Computed values

According to DFT-r2SCAN, intermetallic Ba3Mg2Al7 [R-3m, rhombohedral] has a conventional cell volume (hexagonal axes, Z = 3) of 894.6 Å³.